Rb2BeMnS4 (Fddd) by r²SCAN+rVV10 → avg. Bader vol. (Rb) 28.0 Å3, avg. Bader vol. (Be) 1.9 Å3, avg. Bader vol. (Mn) 11.1 Å3, avg. Bader vol. (S) 33.8 Å3
AgTeF<sub>6</sub> (P-31c, No. 163) by DFT (r2SCAN) → avg. Bader vol. (Ag) 19.0 Å3, avg. Bader vol. (Te) 11.0 Å3, avg. Bader vol. (F) 16.7 Å3
C<sub>12</sub>H<sub>8</sub>Cl<sub>2</sub>CuN<sub>4</sub> (P2<sub>1</sub>/c, No. 14) by r²SCAN+rVV10 → avg. Bader vol. (Cu) 10.4 Å3, avg. Bader vol. (C) 10.4 Å3, avg. Bader vol. (N) 17.5 Å3, avg. Bader vol. (H) 5.8 Å3, avg. Bader vol. (Cl) 28.4 Å3
BaLaMnSe<sub>3</sub> (Cmcm, No. 63) by r²SCAN+rVV10 → avg. Bader vol. (Ba) 27.8 Å3, avg. Bader vol. (La) 22.3 Å3, avg. Bader vol. (Mn) 15.0 Å3, avg. Bader vol. (Se) 35.0 Å3
Ra<sub>2</sub>UTiO<sub>6</sub> (I4/mmm, No. 139) by r²SCAN+U → avg. Bader vol. (Ra) 25.1 Å3, avg. Bader vol. (U) 14.8 Å3, avg. Bader vol. (Ti) 8.4 Å3, avg. Bader vol. (O) 13.6 Å3
Zr<sub>2</sub>CrCo<sub>3</sub> (R-3m, No. 166) by DFT (r2SCAN) → avg. Bader vol. (Zr) 14.3 Å3, avg. Bader vol. (Cr) 13.3 Å3, avg. Bader vol. (Co) 15.0 Å3
BaV<sub>2</sub>Cl<sub>6</sub> (P-31m, No. 162) by r²SCAN+U+rVV10 → avg. Bader vol. (Ba) 27.9 Å3, avg. Bader vol. (V) 11.4 Å3, avg. Bader vol. (Cl) 31.3 Å3
ErZn<sub>3</sub> (Pnma, No. 62) by DFT (r2SCAN) → avg. Bader vol. (Er) 16.5 Å3, avg. Bader vol. (Zn) 17.9 Å3
Hf<sub>6</sub>InSn (P4/mmm, No. 123) by DFT (r2SCAN) → avg. Bader vol. (Hf) 19.6 Å3, avg. Bader vol. (In) 26.4 Å3, avg. Bader vol. (Sn) 28.1 Å3
SrPdCuZn (R3m, No. 160) by DFT (r2SCAN) → avg. Bader vol. (Sr) 21.2 Å3, avg. Bader vol. (Pd) 25.9 Å3, avg. Bader vol. (Cu) 19.9 Å3, avg. Bader vol. (Zn) 18.6 Å3
CaInTaO5 (C2/c) by DFT (r2SCAN) → avg. Bader vol. (Ca) 13.2 Å3, avg. Bader vol. (In) 15.4 Å3, avg. Bader vol. (Ta) 9.0 Å3, avg. Bader vol. (O) 16.6 Å3
CsYBeF<sub>6</sub> (P2<sub>1</sub>/m, No. 11) by DFT (r2SCAN) → avg. Bader vol. (Cs) 32.5 Å3, avg. Bader vol. (Y) 11.7 Å3, avg. Bader vol. (Be) 1.3 Å3, avg. Bader vol. (F) 14.5 Å3
CsP<sub>2</sub>IO<sub>8</sub> (C2/m, No. 12) by DFT (r2SCAN) → avg. Bader vol. (Cs) 36.9 Å3, avg. Bader vol. (P) 3.0 Å3, avg. Bader vol. (I) 12.6 Å3, avg. Bader vol. (O) 16.6 Å3
Ca<sub>5</sub>Rh<sub>2</sub>Bi (I4/mcm, No. 140) by DFT (r2SCAN) → avg. Bader vol. (Ca) 16.6 Å3, avg. Bader vol. (Rh) 38.3 Å3, avg. Bader vol. (Bi) 61.0 Å3
La<sub>2</sub>TiPt<sub>3</sub>Si<sub>4</sub> (P-4m2, No. 115) by DFT (r2SCAN) → avg. Bader vol. (La) 20.4 Å3, avg. Bader vol. (Ti) 11.5 Å3, avg. Bader vol. (Pt) 24.6 Å3, avg. Bader vol. (Si) 15.0 Å3
KOsTeO<sub>6</sub> (P312, No. 149) by DFT (r2SCAN) → avg. Bader vol. (K) 20.7 Å3, avg. Bader vol. (Os) 11.1 Å3, avg. Bader vol. (Te) 9.1 Å3, avg. Bader vol. (O) 15.8 Å3
LaMgAuAl<sub>2</sub> (Imm2, No. 44) by DFT (r2SCAN) → avg. Bader vol. (La) 24.0 Å3, avg. Bader vol. (Mg) 6.7 Å3, avg. Bader vol. (Au) 37.3 Å3, avg. Bader vol. (Al) 21.3 Å3
Ag2AuSb (P4/mmm) by DFT (r2SCAN) → avg. Bader vol. (Ag) 17.3 Å3, avg. Bader vol. (Au) 21.1 Å3, avg. Bader vol. (Sb) 21.5 Å3
CsHI<sub>4</sub> (P-1, No. 2) by r²SCAN+rVV10 → avg. Bader vol. (Cs) 40.6 Å3, avg. Bader vol. (H) 7.1 Å3, avg. Bader vol. (I) 50.2 Å3
P2O5 (Fdd2) by DFT (r2SCAN) → avg. Bader vol. (P) 3.0 Å3, avg. Bader vol. (O) 16.3 Å3
ScCuAu<sub>4</sub>Al<sub>2</sub> (R-3m, No. 166) by DFT (r2SCAN) → avg. Bader vol. (Sc) 10.8 Å3, avg. Bader vol. (Cu) 11.0 Å3, avg. Bader vol. (Au) 24.0 Å3, avg. Bader vol. (Al) 7.8 Å3
CaAgSi2 (Pnma) by DFT (r2SCAN) → avg. Bader vol. (Ca) 14.1 Å3, avg. Bader vol. (Ag) 21.7 Å3, avg. Bader vol. (Si) 22.2 Å3
CdMnAl4Se8 (P-4) by r²SCAN+rVV10 → avg. Bader vol. (Cd) 21.1 Å3, avg. Bader vol. (Mn) 15.4 Å3, avg. Bader vol. (Al) 6.3 Å3, avg. Bader vol. (Se) 36.2 Å3
C<sub>18</sub>H<sub>14</sub>FN<sub>3</sub>O<sub>2</sub>S<sub>2</sub> (P-1, No. 2) by r²SCAN+rVV10 → avg. Bader vol. (C) 9.5 Å3, avg. Bader vol. (H) 6.3 Å3, avg. Bader vol. (O) 15.8 Å3, avg. Bader vol. (N) 13.3 Å3, avg. Bader vol. (S) 24.2 Å3, avg. Bader vol. (F) 16.1 Å3
Nb4GaGeC2 (P-6m2) by DFT (r2SCAN) → avg. Bader vol. (Nb) 13.3 Å3, avg. Bader vol. (Ga) 19.7 Å3, avg. Bader vol. (Ge) 19.4 Å3, avg. Bader vol. (C) 11.4 Å3
Pb<sub>2</sub>NbO<sub>2</sub>(SeO<sub>3</sub>)<sub>2</sub>Cl (P2<sub>1</sub>, No. 4) by DFT (r2SCAN) → avg. Bader vol. (Pb) 23.1 Å3, avg. Bader vol. (Nb) 9.4 Å3, avg. Bader vol. (Se) 15.2 Å3, avg. Bader vol. (Cl) 31.1 Å3, avg. Bader vol. (O) 14.7 Å3
CsTaCl<sub>2</sub>F<sub>4</sub> (P4<sub>2</sub>/mcm, No. 132) by DFT (r2SCAN) → avg. Bader vol. (Cs) 37.9 Å3, avg. Bader vol. (Ta) 9.3 Å3, avg. Bader vol. (Cl) 32.3 Å3, avg. Bader vol. (F) 17.5 Å3
TbBi<sub>2</sub>O<sub>4</sub>I (P4/mmm, No. 123) by DFT (r2SCAN) → avg. Bader vol. (Tb) 13.5 Å3, avg. Bader vol. (Bi) 20.5 Å3, avg. Bader vol. (O) 13.5 Å3, avg. Bader vol. (I) 40.2 Å3
Sr<sub>2</sub>PmPaS<sub>6</sub> (P2<sub>1</sub>/c, No. 14) by r²SCAN+rVV10 → avg. Bader vol. (Sr) 19.4 Å3, avg. Bader vol. (Pm) 18.2 Å3, avg. Bader vol. (Pa) 18.4 Å3, avg. Bader vol. (S) 31.7 Å3
Sr<sub>8</sub>NiIn<sub>2</sub> (C2/m, No. 12) by DFT (r2SCAN) → avg. Bader vol. (Sr) 35.9 Å3, avg. Bader vol. (Ni) 51.1 Å3, avg. Bader vol. (In) 73.2 Å3
FeV<sub>2</sub>O<sub>6</sub> (P4<sub>2</sub>nm, No. 102) by r²SCAN+U → avg. Bader vol. (Fe) 7.4 Å3, avg. Bader vol. (V) 6.5 Å3, avg. Bader vol. (O) 11.5 Å3
YCuSi3 (P2/m) by DFT (r2SCAN) → avg. Bader vol. (Y) 15.0 Å3, avg. Bader vol. (Cu) 14.7 Å3, avg. Bader vol. (Si) 18.4 Å3